| Formula | Symmetry | System | Theory | Surface formation energy [J m-2] |
|---|---|---|---|---|
| ScPdP | P-62m | (10-10) surface, 11.3 Å film | PET-OMAD-S (machine-learned potential) | 1.71 |
| aluminum antimonide | - | (110) surface plane | r2SCAN+rVV10 | 0.77 |
| perovskite VSrO3 | - | (110) surface plane, outermost layer a half-occupied layer of O, subsurface SrVO | DFT-r2SCAN | 1.31 |
| TmCsS2 | R-3m | (10-17) surface plane | r2SCAN+rVV10 | 0.55 |